Computed values

C(100) [Fd-3m] with a CaHI(001) [P4/nmm] overlayer was studied in r²SCAN+rVV10, where its shortest interfacial contact distance equals 3.30 angstrom.